{"formula": "intermetallic Ti2TaCo", "sg": "P4/mmm, tetragonal", "xc": "r2SCAN+rVV10", "magnetic moment per atom [Bohr magnetons per atom]": 0.18}
{"formula": "yttrium indium selenide YInSe3", "sg": "R3m, rhombohedral", "xc": "rev-vdW-DF2", "magnetic moment per atom [Bohr magnetons per atom]": 0.00}
{"formula": "D019 InNi3", "xc": "DFT (LDA)", "magnetic moment per atom [Bohr magnetons per atom]": 0.00}
{"formula": "Eu2O2S", "sg": "P-3m1", "case": "(10-11) surface, 8.9 Å film", "xc": "HISS", "magnetic moment per atom [Bohr magnetons per atom]": 2.40}
{"formula": "Cr4Rh2Ir3", "sg": "C2/m", "xc": "DFT-r2SCAN", "magnetic moment per atom [Bohr magnetons per atom]": 0.00}
{"formula": "silver magnesium gallium selenide AgMgGaSe3", "sg": "I-42d, tetragonal", "xc": "r2SCAN+rVV10", "magnetic moment per atom [Bohr magnetons per atom]": 0.00}
{"formula": "Tl3VO4", "sg": "I-43m", "xc": "DFT-r2SCAN", "magnetic moment per atom [Bohr magnetons per atom]": 0.00}
{"formula": "Fe2CoNi5", "sg": "Cmmm", "xc": "DFT-HSE06", "magnetic moment per atom [Bohr magnetons per atom]": 1.65}
{"formula": "intermetallic Pr2RhPt3", "sg": "R-3m, rhombohedral", "xc": "DFT-r2SCAN", "remark": "4f moments left out", "magnetic moment per atom [Bohr magnetons per atom]": 0.00}
{"formula": "nickel hydride Ni4H", "sg": "Pm-3m, cubic", "xc": "DFT-r2SCAN", "magnetic moment per atom [Bohr magnetons per atom]": 0.48}
{"formula": "intermetallic SrMg2CoGa", "sg": "P4/mmm, tetragonal", "xc": "DFT-r2SCAN", "magnetic moment per atom [Bohr magnetons per atom]": 0.00}
{"formula": "ruthenium tantalum oxide RuTa2O7", "sg": "Pnma, orthorhombic", "xc": "r2SCAN+rVV10", "magnetic moment per atom [Bohr magnetons per atom]": 0.00}
{"formula": "yttrium indium nitride Y4In2N", "sg": "I4/mmm, tetragonal", "xc": "DFT-r2SCAN", "magnetic moment per atom [Bohr magnetons per atom]": 0.00}
{"formula": "triplite LiCuSO4F", "xc": "DFT-r2SCAN", "magnetic moment per atom [Bohr magnetons per atom]": 0.00}
{"formula": "Ti3MnAl2", "sg": "Cmmm", "xc": "DFT-r2SCAN", "magnetic moment per atom [Bohr magnetons per atom]": 0.17}
{"formula": "potassium ruthenium oxide K4RuO5", "sg": "C2, monoclinic", "xc": "DFT-r2SCAN", "magnetic moment per atom [Bohr magnetons per atom]": 0.00}